PBE+D3(BJ) predicts that Sn2S3Se (space group Cm) has a unit-cell volume of 279.3 Å³ and a number of formula units Z of 2.